DFT (r2SCAN) gives Cs$_{2}$Sb$_{2}$O$_{5}$ in P4/nmm a total magnetic moment of 0.00 μB per formula unit.
DFT (PBEsol) gives intermetallic Ni$_{5}$PdFe$_{2}$ in I4/mmm (remark: another spin order may be lower) a total spin moment of 9.36 μB per formula unit.
r²SCAN+U gives potassium thallium chromium fluoride (KTl$_{2}$CrF$_{6}$) in Fm$\bar{3}$m a total magnetic moment of 3.0 μB/formula unit.
DFT (PBEsol) predicts that potassium iron sulfide (K$_{3}$Fe$_{4}$S$_{6}$) in C2/m has a magnetic moment of 0.00 μB/formula unit.